PbSrF4 (R-3m); SevenNet-0 (machine-learned potential); conventional cell volume (hexagonal axes, Z = 3) 312.0 Å³
Mo3Si2 (P4/mbm); HSE06 hybrid DFT; volume of the unit cell (10 atoms) 140.3 Å³
Zn8S5Se2Te (P3m1); PET-OMat-S (machine-learned potential); unit-cell volume 353.9 Å³; number of formula units Z 1; volume per atom 22.12 Å³
CuSc5Se6S2 (R3m); CHGNet 0.3.0+D3(BJ) (machine-learned potential); cell volume (hexagonal axes) 948.6 Å³; number of formula units Z 3; volume per atom 22.58 Å³
ZrTiSe2S2 (P2/m); rev-vdW-DF2; cell volume 132.2 Å³; number of atoms in the cell 6; volume per atom 22.03 Å³
Ge2SSe (R-3m); PET-OMAD-S (machine-learned potential); unit cell volume (hexagonal axes) 242.8 Å³; number of formula units Z 3
CuBS2 (Pna21); r2SCAN meta-GGA; conventional cell volume 225.8 Å³; number of formula units Z 4
HfPbH6 (C2/m); DFT (PBEsol); volume of the unit cell (Z = 2) 134.8 Å³
Pb4SSe2Te (Fmmm); PET-MAD-S 1.6 (machine-learned potential); conventional cell volume 971.4 Å³; number of formula units Z 4
AlPtW6 (Pm-3); r2SCAN meta-GGA; volume of the conventional unit cell (Z = 1) 124.7 Å³
BeZnB2O5 (P21/c); r2SCAN meta-GGA; volume of the conventional unit cell (36 atoms) 329.0 Å³
ordered Cs0.6Na0.2Li0.2F (I4mm); r2SCAN0; unit-cell volume 393.6 Å³; number of atoms in the cell 20; volume per atom 19.68 Å³
Cu15Sb4BTe20 (P-4); r2SCAN meta-GGA; volume of the conventional unit cell (40 atoms) 1080 Å³
Ba3SiO (Pm-3m); SevenNet-0 (machine-learned potential); cell volume V (Z = 1) 162.9 Å³
Rh2O3(II)-type Al2O3; r2SCAN+D4; unit cell volume (Z = 4) 165.1 Å³
B2 RuSc; PET-OMat-S (machine-learned potential); cell volume (2 atoms) 33.12 Å³; volume per atom 16.56 Å³